Formula & Space group & Case & Method & Result \\
\hline
FeB-type NiY & - & - & r2SCAN+DMFT at 600 K with a fixed double counting, paramagnetic & paramagnet's gap by DMFT 0.0 eV; mass enhancement by DMFT 1.07; electronic heat capacity coefficient γ by DMFT, per formula unit 3.9 mJ/(mol K²); largest instantaneous local moment along one axis by DMFT 0.97 μB; paramagnet's largest lasting local moment along one axis by DMFT 0.03 μB \\
P$_2$Se$_2$O$_9$ & Cc & - & r2SCAN & electrons per atom (filled shells, P 3p) 1.0; band centre from the valence band top (filled shells, P 3p) -5.39 eV; electrons per atom (filled shells, Se 4p) 2.0; band centre from the valence band top (filled shells, Se 4p) -6.38 eV; electrons per atom (filled shells, O 2p) 4.8; band centre from the valence band top (filled shells, O 2p) -3.23 eV \\
AlN & - & Ga$_\text{Al}$–V$_\text{N}$ & PBE0 & binding energy (positive if they attract) (Ga_Al(0) + v_N(+3) → Ga_Al–v_N(+3)) 0.40 eV; binding energy (positive if they attract) (Ga_Al(0) + v_N(+2) → Ga_Al–v_N(+2)) 0.39 eV; binding energy (positive if they attract) (Ga_Al(0) + v_N(+1) → Ga_Al–v_N(+1)) 0.48 eV; binding energy (positive if they attract) (Ga_Al(0) + v_N(0) → Ga_Al–v_N(0)) 0.65 eV; binding energy (positive if they attract) (Ga_Al(0) + v_N(-1) → Ga_Al–v_N(-1)) 0.94 eV; binding energy (positive if they attract) (Ga_Al(0) + v_N(-2) → Ga_Al–v_N(-2)) 1.11 eV \\
Pt$_2$ZrY$_2$ & P4/mbm & - & r2SCAN & unscreened plasma energy of free electrons 3.17 eV; least unscreened plasma energy over polarisations 2.70 eV; lowest plasmon 12.13 eV; plasmonic quality −ε1/ε2 at 633 nm 0.03; sunlight absorbed by an opaque piece 43 %; daylight through a 10 nm film 24 % \\
Ga$_8$Ru$_3$Y$_3$ & C2/m & Fe$_\text{Ru}$ center (4-fold site), 1 in every 6 substituted & r2SCAN+rVV10 & density of states within about 0.4 eV of the Fermi level 0.484 states/eV per atom; spin polarisation near the Fermi level -2.93 %; net spin moment of the cell 3.573 μB; largest spin moment on one atom 3.020 μB \\
chalcopyrite Ga$_{0.5}$Al$_{0.5}$N & - & Si$_\text{Al}$ center, defect formation energy minimized over growth conditions & r2SCAN with HSE06 band edges & formation energy with Fermi level at valence band top (charge +1) -2.65 eV; formation energy with Fermi level at valence band top (charge 0) 1.53 eV \\
Pt$_4$Si & P4/nmm & - & r2SCAN+rVV10 & density 17.63 g/cm³; energy above competing phases 2 meV/atom; cohesive energy 6.33 eV/atom; states at Fermi level 0.45 per eV per atom \\
Rh$_2$VTa & P4/mmm & - & r2SCAN & permittivity at 633 nm (ε1) 3.7; permittivity at 633 nm (ε2) 27 \\
Co$_8$WNbTa$_2$ & P$\bar{4}$m2 & - & SevenNet-0 (machine-learned potential) & bulk modulus 221 GPa \\
AgPd$_2$Sr$_2$ & C2/c & - & r2SCAN & transverse speed of sound in a polycrystal 1.763 km/s; elastic Debye temperature 202.9 K \\
ordered Si$_{0.5}$Ge$_{0.25}$Sn$_{0.25}$ & R3m & - & HSE12s & calculated band gap 0.41 eV \\
Al$_6$Ge$_5$ & R$\bar{3}$c & at a temperature of 300 K & r2SCAN & median free path (heat carriers) 190 nm; median speed (heat carriers) 3.0 km/s; median lifetime (heat carriers) 44 ps \\
Pt$_2$Ge & P31m & Be$_\text{Ge}$ center (site 1 of 2), 1 in every 9 substituted & N12 & density of states within about 0.4 eV of the Fermi level 0.333 states/eV per atom \\
Ba(OH)Br·2H$_2$O & P4/nmm & - & r2SCAN+rVV10 & electrons per atom (filled shells, Ba 5p) 6.0; band centre from the valence band top (filled shells, Ba 5p) -10.35 eV; electrons per atom (filled shells, O 2p) 5.1; band centre from the valence band top (filled shells, O 2p) -2.67 eV; electrons per atom (filled shells, H 1s) 0.4; band centre from the valence band top (filled shells, H 1s) -5.99 eV \\
Ga$_3$P$_2$As & I$\bar{4}$m2 & (001) plane strained biaxially by -1% & DD-r2SCANH & calculated band gap 2.05 eV \\
InAgSrBa & Amm2 & - & r2SCAN & electrons per atom (filled shells, In 5p) 3.1; band centre from the Fermi level (filled shells, In 5p) -1.23 eV \\